Simulation summary

tetragonal FeMnRu4Ta2 in #139 / PET-OMat-S (machine-learned potential) / softest optical mode frequency at q = 0 (negative if unstable): 70.20 cm⁻¹